At the r²SCAN+rVV10 level, Nb(110) on a Gd2O3(110) substrate (remark: this method failed a lab check: work of separation) shows a work of separation of 1.56 J/m².